compound & space group & case & theory & surface EA [eV] \\
\hline
triclinic Y2SiO4(CO3) & P-1, No. 2 & (100) surface, O-terminated, with 2 O beneath, from the bulk band edges & HSE06 hybrid DFT & 1.58 \\